* SnSiO4 (space group Cmmm, #65): LAK cell volume 119.9 Å³, number of formula units Z 2, volume per atom 9.995 Å³
* In2GaAl2As5 (space group C2, #5): DFT-r2SCAN unit cell volume 497.7 Å³, number of atoms in the cell 20
* AlMo3N5 (space group Cmcm): DFT-r2SCAN volume of the conventional unit cell 725.0 Å³, number of atoms in the cell 72
* NaCl-type tin monosulfide: PET-MAD-S 1.6 (machine-learned potential) unit-cell volume (8 atoms) 197.9 Å³